Computed values

With r²SCAN, we obtain for MgLa3 (space group I4/mmm) a volume of 33.4 Å³ per atom.
With r²SCAN, we obtain for TiW2C2 (space group Immm) (on the lattice of TiNb2C2) a mean distance to the nearest neighbour of 2.142 Å and a mean distance from the W site to its 4 nearest neighbours of 2.167 Å.